Simulation summary

PtRhTe3 (R-3m, #166) | r2SCAN+rVV10 | R at λ = 450 nm 59 % | R at λ = 550 nm 56 % | R at λ = 633 nm 54 % | R at λ = 650 nm 54 %